Simulation summary

vacancy-ordered double perovskite Cs2PtCl6 | vdW-DF3-opt1 | conduction-band effective mass 0.72 m_e
BaAsPN4 (No. 9) | PBEsol | conduction-band effective mass 0.71 m_e
Ba2PF (No. 156) | r²SCAN+rVV10 | conduction-band effective mass 0.40 m_e
LaAgAsF (No. 129) | r2SCAN | conduction-band effective mass 0.16 m_e
Cs2PtI4 (No. 139) | r²SCAN+rVV10 | conduction-band effective mass 0.71 m_e
spinel CdIn2O4 (Fd-3m) | r2SCAN | conduction-band effective mass 0.21 m_e
InGaGeF6 (No. 156) | r²SCAN+rVV10 | conduction-band effective mass 1.10 m_e
Cs2AuBi (No. 63) | PBEsol | conduction-band effective mass 0.21 m_e
CsYMnI6 (No. 149) | r²SCAN+U+rVV10 | conduction-band effective mass 1.60 m_e
CdZnS2 (No. 31) | r2SCAN | conduction-band effective mass 0.19 m_e
RbTlSe3 (No. 36) | r²SCAN+rVV10 | conduction-band effective mass 0.49 m_e
ScInSnBr6 (No. 149) | r²SCAN+rVV10 | conduction-band effective mass 5.30 m_e